First-principles data

According to r2SCAN + SOC, free carriers (electrons) in Ca₅Nb₄O₁₅ (P3̄m1) has a maximum S²σ/τ at 300 K of 20 ×10¹⁰ W/(m K² s), a maximum S²σ/τ at 600 K of 43 ×10¹⁰ W/(m K² s) and a maximum S²σ/τ at 900 K of 56 ×10¹⁰ W/(m K² s). At the r2SCAN+U+rVV10 level, the (103) surface of EuGdCuO₄ (I4mm) shows a surface energy per unit area of 1.3 J/m2. At the r2SCAN+rVV10 with HSE06 band edges level, a Fdd2 Ba₃P₄(110)/Pnnm In₄Se₃(010) stack shows a barrier height for holes going from Ba₃P₄ to In₄Se₃ of -0.293 eV and a barrier height for electrons going from In₄Se₃ to Ba₃P₄ of 0.154 eV. At the PBEsol+SOC level, C₄H₁₂Br₄FeP (F4̄3m) shows a net magnetization of 0.2 Bohr magnetons per atom. According to r2SCAN+rVV10, C14H12N2O4 (P-1) has a formation enthalpy of -0.3 eV atom⁻¹. According to r2SCAN with HSE06 band edges, the interface between Ir₃Ti and a-SiO₂ (remark: a learned potential made the glass; doubtful) has an EF − Ev at the interface of 4.79 eV. At the rev-vdW-DF2 level, YAlCO (R3̄m) shows a formation enthalpy of -1.6 eV atom⁻¹. At the r2SCAN meta-GGA level, Th₃Pd₄ (R3̄) shows an unscreened free-carrier plasma energy ħω_p of 2.56 eV, a minimum unscreened plasma energy over polarizations of 2.29 eV, a position of the lowest plasmon resonance of 12.45 eV, a negative of the ratio of the real to the imaginary part of the permittivity at 633 nm of 0.12, an opaque-surface solar absorptance α_sol of 42 % and a light transmittance τv of a 10 nm layer of 30 %. At the optB86b-vdW level, BaGa₄ (I4/mmm) shows a net magnetization of 0.0 Bohr magnetons per atom. At the vdW-DF-cx level, MgZrPdAg (F4̄3m) shows a formation enthalpy of -0.4 eV atom⁻¹. According to r2SCAN meta-GGA, the point defect V_Al (q = 0) in mullite-type Al₅O₆(BO₃) (4a position, fractional coordinates 0, 0.06, 0.0, aluminum-rich environment) has an unrelaxed formation energy E_f of 14.57 eV and a total magnetic moment change ΔM of 1 μB. According to r2SCAN meta-GGA, InSbS₄ (Imma) (T = 300 K) has a κph ∥ a of 5.7 W/mK, a phonon thermal conductivity along b of 4.7 W/mK and a c-axis phonon thermal conductivity kph of 4.3 W/mK.